{"compound": "UAcRb2Te4", "space_group": "P2/m, monoclinic", "method": "r2SCAN+rVV10", "U 5f PDOS per atom integrated over occupied states": 3.2, "occupied U 5f band center relative to the valence band maximum [eV]": -0.22, "Te 5s PDOS per atom integrated over occupied states": 1.7, "occupied Te 5s band center relative to the valence band maximum [eV]": -10.97, "Te 5p PDOS per atom integrated over occupied states": 4.7, "occupied Te 5p band center relative to the valence band maximum [eV]": -2.62}
{"compound": "PdNiLiF6", "space_group": "P42nm, tetragonal", "method": "r2SCAN+U", "Ni 3d PDOS per atom integrated over occupied states": 8.1, "occupied Ni 3d band center relative to the valence band maximum [eV]": -2.59, "Pd 4d PDOS per atom integrated over occupied states": 7.9, "occupied Pd 4d band center relative to the valence band maximum [eV]": -2.97, "F 2p PDOS per atom integrated over occupied states": 5.6, "occupied F 2p band center relative to the valence band maximum [eV]": -3.99}
{"compound": "BaLaPd4Sn2", "space_group": "P-6m2", "method": "r²SCAN", "Ba 5p PDOS per atom integrated over occupied states": 6.0, "occupied Ba 5p band center relative to the Fermi level [eV]": -13.82, "La 5d PDOS per atom integrated over occupied states": 1.9, "occupied La 5d band center relative to the Fermi level [eV]": -2.63, "La 4f PDOS per atom integrated over occupied states": 0.2, "occupied La 4f band center relative to the Fermi level [eV]": -2.19}
{"compound": "C6H16N2O7P2Zn", "space_group": "P-1, triclinic", "method": "r2SCAN+rVV10", "C 2p PDOS per atom integrated over occupied states": 3.0, "occupied C 2p band center relative to the valence band maximum [eV]": -5.10, "P 3p PDOS per atom integrated over occupied states": 1.3, "occupied P 3p band center relative to the valence band maximum [eV]": -4.87, "O 2p PDOS per atom integrated over occupied states": 5.1, "occupied O 2p band center relative to the valence band maximum [eV]": -2.61}
{"compound": "Ca4Ba", "space_group": "I4/m, tetragonal", "method": "r²SCAN", "Ba 5p PDOS per atom integrated over occupied states": 6.0, "occupied Ba 5p band center relative to the Fermi level [eV]": -14.44}
{"compound": "ThCs2Po3", "space_group": "C2/m, monoclinic", "method": "r2SCAN+rVV10", "Po 6p PDOS per atom integrated over occupied states": 4.7, "occupied Po 6p band center relative to the valence band maximum [eV]": -0.99}
{"compound": "AlAg3Ca2Ge4", "space_group": "P-4m2, tetragonal", "method": "r²SCAN", "Ag 4d PDOS per atom integrated over occupied states": 9.8, "occupied Ag 4d band center relative to the Fermi level [eV]": -5.55, "Al 3p PDOS per atom integrated over occupied states": 2.2, "occupied Al 3p band center relative to the Fermi level [eV]": -4.52, "Ge 4s PDOS per atom integrated over occupied states": 1.6, "occupied Ge 4s band center relative to the Fermi level [eV]": -8.57}
{"compound": "MgSrBaP2", "space_group": "Cmc21, orthorhombic", "method": "r2SCAN+rVV10", "Ba 5p PDOS per atom integrated over occupied states": 6.0, "occupied Ba 5p band center relative to the valence band maximum [eV]": -12.99, "P 3p PDOS per atom integrated over occupied states": 5.0, "occupied P 3p band center relative to the valence band maximum [eV]": -1.27}
{"compound": "Zn2RuSc3", "space_group": "P4/mmm, tetragonal", "method": "r²SCAN", "Sc 3d PDOS per atom integrated over occupied states": 2.0, "occupied Sc 3d band center relative to the Fermi level [eV]": -1.70, "Ru 4d PDOS per atom integrated over occupied states": 7.5, "occupied Ru 4d band center relative to the Fermi level [eV]": -2.02, "Zn 3d PDOS per atom integrated over occupied states": 9.9, "occupied Zn 3d band center relative to the Fermi level [eV]": -7.22}
{"compound": "C10H10Cl2CoN2O2", "space_group": "C2/c", "method": "r2SCAN+rVV10", "N 2p PDOS per atom integrated over occupied states": 3.1, "occupied N 2p band center relative to the valence band maximum [eV]": -7.20, "H 1s PDOS per atom integrated over occupied states": 0.6, "occupied H 1s band center relative to the valence band maximum [eV]": -7.16, "Co 3d PDOS per atom integrated over occupied states": 7.3, "occupied Co 3d band center relative to the valence band maximum [eV]": -2.03}
{"compound": "CrCsP2Se3S4", "space_group": "C2, monoclinic", "method": "r2SCAN+rVV10", "Cs 5p PDOS per atom integrated over occupied states": 6.0, "occupied Cs 5p band center relative to the valence band maximum [eV]": -7.63, "Cr 3d PDOS per atom integrated over occupied states": 4.7, "occupied Cr 3d band center relative to the valence band maximum [eV]": -1.86, "P 3p PDOS per atom integrated over occupied states": 2.9, "Se 4p PDOS per atom integrated over occupied states": 4.4}
{"compound": "ZnBiAgO4", "space_group": "Imma, orthorhombic", "method": "r²SCAN", "Zn 3d PDOS per atom integrated over occupied states": 9.9, "occupied Zn 3d band center relative to the Fermi level [eV]": -5.06, "O 2p PDOS per atom integrated over occupied states": 5.0, "occupied O 2p band center relative to the Fermi level [eV]": -3.36}
{"compound": "Cr2O3F", "space_group": "Imma, orthorhombic", "method": "r2SCAN+U", "Cr 3d PDOS per atom integrated over occupied states": 4.0, "occupied Cr 3d band center relative to the Fermi level [eV]": -3.49, "O 2p PDOS per atom integrated over occupied states": 4.9, "occupied O 2p band center relative to the Fermi level [eV]": -4.07, "F 2p PDOS per atom integrated over occupied states": 5.6, "occupied F 2p band center relative to the Fermi level [eV]": -6.67}
{"compound": "Pt2La6Se3S", "space_group": "C2/m, monoclinic", "method": "r2SCAN+rVV10", "Se 4p PDOS per atom integrated over occupied states": 4.5, "occupied Se 4p band center relative to the Fermi level [eV]": -4.04, "S 3p PDOS per atom integrated over occupied states": 4.6, "occupied S 3p band center relative to the Fermi level [eV]": -4.46}
{"compound": "V6C2N", "space_group": "P-3m1, trigonal", "method": "r²SCAN", "V 3d PDOS per atom integrated over occupied states": 3.8, "occupied V 3d band center relative to the Fermi level [eV]": -2.33, "C 2p PDOS per atom integrated over occupied states": 3.3, "occupied C 2p band center relative to the Fermi level [eV]": -4.62, "N 2p PDOS per atom integrated over occupied states": 4.1, "occupied N 2p band center relative to the Fermi level [eV]": -6.16}
{"compound": "Mo2LaRbO8", "space_group": "P4/nnc, tetragonal", "method": "r²SCAN", "Mo 4d PDOS per atom integrated over occupied states": 3.4, "occupied Mo 4d band center relative to the valence band maximum [eV]": -3.53, "O 2p PDOS per atom integrated over occupied states": 4.7, "occupied O 2p band center relative to the valence band maximum [eV]": -1.81}
{"compound": "Sn2Mg2Y", "space_group": "Cmcm, orthorhombic", "method": "r²SCAN", "Y 4d PDOS per atom integrated over occupied states": 2.4, "occupied Y 4d band center relative to the Fermi level [eV]": -1.97, "Sn 5s PDOS per atom integrated over occupied states": 1.5, "occupied Sn 5s band center relative to the Fermi level [eV]": -7.20, "Sn 5p PDOS per atom integrated over occupied states": 3.0, "occupied Sn 5p band center relative to the Fermi level [eV]": -2.35}
{"compound": "GaMnRbF6", "space_group": "P312, trigonal", "method": "r2SCAN+U", "Ga 4p PDOS per atom integrated over occupied states": 0.5, "occupied Ga 4p band center relative to the valence band maximum [eV]": -5.36, "F 2p PDOS per atom integrated over occupied states": 5.7, "occupied F 2p band center relative to the valence band maximum [eV]": -3.97}
{"compound": "Pt9CrMg2", "space_group": "P4/mmm, tetragonal", "method": "r²SCAN", "Cr 3d PDOS per atom integrated over occupied states": 4.9, "occupied Cr 3d band center relative to the Fermi level [eV]": -2.12, "Pt 5d PDOS per atom integrated over occupied states": 9.0, "occupied Pt 5d band center relative to the Fermi level [eV]": -3.46}
{"compound": "La2LiRbO4", "space_group": "Cmcm, orthorhombic", "method": "r²SCAN", "Rb 4p PDOS per atom integrated over occupied states": 5.9, "occupied Rb 4p band center relative to the valence band maximum [eV]": -9.82, "La 5d PDOS per atom integrated over occupied states": 1.2, "occupied La 5d band center relative to the valence band maximum [eV]": -1.57, "La 4f PDOS per atom integrated over occupied states": 0.2, "occupied La 4f band center relative to the valence band maximum [eV]": -0.74}
{"compound": "CaSi2", "space_group": "P63mc, hexagonal", "method": "r²SCAN", "Si 3p PDOS per atom integrated over occupied states": 3.2, "occupied Si 3p band center relative to the Fermi level [eV]": -3.80}
{"compound": "U2RhIn8", "space_group": "P4/mmm", "method": "r²SCAN", "U 6d PDOS per atom integrated over occupied states": 3.0, "occupied U 6d band center relative to the Fermi level [eV]": -2.58, "U 5f PDOS per atom integrated over occupied states": 2.9, "occupied U 5f band center relative to the Fermi level [eV]": -0.83, "Rh 4d PDOS per atom integrated over occupied states": 8.4, "occupied Rh 4d band center relative to the Fermi level [eV]": -2.49}
{"compound": "InTi2S", "space_group": "R3m, rhombohedral", "method": "r²SCAN", "S 3p PDOS per atom integrated over occupied states": 4.4, "occupied S 3p band center relative to the Fermi level [eV]": -6.33}
{"compound": "C16H28N2NiO10S4", "space_group": "P-1, triclinic", "method": "r2SCAN+rVV10", "C 2p PDOS per atom integrated over occupied states": 2.5, "occupied C 2p band center relative to the valence band maximum [eV]": -6.05, "O 2p PDOS per atom integrated over occupied states": 4.7, "occupied O 2p band center relative to the valence band maximum [eV]": -4.92, "S 3p PDOS per atom integrated over occupied states": 4.3, "occupied S 3p band center relative to the valence band maximum [eV]": -2.98}